Calculated properties

Pd2CuIn in P3m1, No. 156, lithium substitutional on palladium (next to 3 In and 9 Pd), 12.5% Li; DFT-PBEsol; density of states within about 0.4 eV of the Fermi energy 0.504 states/eV per atom